Simulation summary

Compound; Space group; Theory; Result
C8H18N2O12Se2V2; No. 2; r2SCAN+U+rVV10; mean V spin magnetic moment including the spin polarization it induces 1 μ_B
RaAc2MnS5; I4/mcm; r2SCAN+rVV10; mean Mn spin magnetic moment including the spin polarization it induces 5 μ_B
VOBr2; No. 71; r2SCAN+U+rVV10; mean V spin magnetic moment including the spin polarization it induces 1 μ_B
V2PTe2; No. 166; DFT (r2SCAN); mean V spin magnetic moment including the spin polarization it induces 1.27 μ_B
Mg2MnO3; No. 71; DFT (r2SCAN); mean Mn spin magnetic moment including the spin polarization it induces 4.94 μ_B
Cs2CuVCl6; No. 164; r2SCAN+U+rVV10; mean V spin magnetic moment including the spin polarization it induces 2 μ_B
KBe2CrF8; No. 148; r2SCAN+U; mean Cr spin magnetic moment including the spin polarization it induces 3 μ_B
CdMn3Cl8; R-3m; r2SCAN+U+rVV10; mean Mn spin magnetic moment including the spin polarization it induces 5 μ_B